First-principles data

r2SCAN shifted to the HSE06 gap run on BiBO3 in P2/c finished: refractive index at long wavelengths = 2.07, electronic permittivity = 4.30, refractive index at 589 nm = 2.14, birefringence at long wavelengths = 0.124, birefringence at 589 nm = 0.138, Abbe number = 25
r2SCAN shifted to the HSE06 gap run on O5Sn2Zn in Cmcm finished: refractive index at long wavelengths = 1.88, electronic permittivity = 3.54, refractive index at 589 nm = 1.92, birefringence at long wavelengths = 0.043, birefringence at 589 nm = 0.044, Abbe number = 29
r2SCAN shifted to the HSE06 gap run on O6PuRb3Sr2 in C2/m finished: refractive index at long wavelengths = 1.81, electronic permittivity = 3.28, refractive index at 589 nm = 1.84, birefringence at long wavelengths = 0.042, birefringence at 589 nm = 0.047, Abbe number = 35
r2SCAN+U shifted to the HSE06 gap run on CaFeSi2O6 in C2/c finished: refractive index at long wavelengths = 1.74, electronic permittivity = 3.03, refractive index at 589 nm = 1.76, birefringence at long wavelengths = 0.027, birefringence at 589 nm = 0.027, Abbe number = 51; vs expt.: refractive index = 1.74 (hedenbergite, at 589 nm, mean refractive index), size of the birefringence = 0.027 (hedenbergite, at 589 nm)
r2SCAN shifted to the HSE06 gap run on KO5PuSr2 in Immm finished: refractive index at long wavelengths = 1.86, electronic permittivity = 3.47, refractive index at 589 nm = 1.90, birefringence at long wavelengths = 0.090, birefringence at 589 nm = 0.100, Abbe number = 29
r2SCAN+rVV10 shifted to the HSE06 gap run on InLi2Te4Tl in I-4 finished: refractive index at long wavelengths = 2.76, electronic permittivity = 7.60, refractive index at 589 nm = 3.59, birefringence at long wavelengths = 0.002, birefringence at 589 nm = 0.060, onset of direct absorption at 1 per μm = 1.77 eV
r2SCAN+rVV10 shifted to the HSE06 gap run on Al2RaS4 in Cccm finished: refractive index at long wavelengths = 2.03, electronic permittivity = 4.12, refractive index at 589 nm = 2.08, birefringence at long wavelengths = 0.033, birefringence at 589 nm = 0.036, Abbe number = 28
r2SCAN shifted to the HSE06 gap run on Cu4ZrSe4 in I-42m finished: refractive index at long wavelengths = 2.80, electronic permittivity = 7.85, refractive index at 589 nm = 3.11, birefringence at long wavelengths = 0.013, birefringence at 589 nm = 0.017, onset of direct absorption at 1 per μm = 2.55 eV
r2SCAN+rVV10 shifted to the HSE06 gap run on Hg2O4S in P2/c finished: refractive index at long wavelengths = 1.97, electronic permittivity = 3.87, refractive index at 589 nm = 2.03, birefringence at long wavelengths = 0.308, birefringence at 589 nm = 0.363, Abbe number = 22; vs expt.: refractive index = 1.81 (at 589 nm, middle principal value)
r2SCAN shifted to the HSE06 gap run on TaNbO4 in I41md finished: refractive index at long wavelengths = 3.03, electronic permittivity = 9.16, refractive index at 589 nm = 3.00, birefringence at long wavelengths = 0.452, birefringence at 589 nm = 1.093, onset of direct absorption at 1 per μm = 1.44 eV
r2SCAN shifted to the HSE06 gap run on H7Mg3Re in P63/mmc finished: refractive index at long wavelengths = 2.16, electronic permittivity = 4.65, refractive index at 589 nm = 2.23, birefringence at long wavelengths = 0.034, birefringence at 589 nm = 0.048, Abbe number = 21
r2SCAN+rVV10 shifted to the HSE06 gap run on ordered BaTe0.8Se0.2 in Immm finished: refractive index at long wavelengths = 2.31, electronic permittivity = 5.33, refractive index at 589 nm = 2.51, birefringence at long wavelengths = 0.003, birefringence at 589 nm = 0.004, onset of direct absorption at 1 per μm = 2.68 eV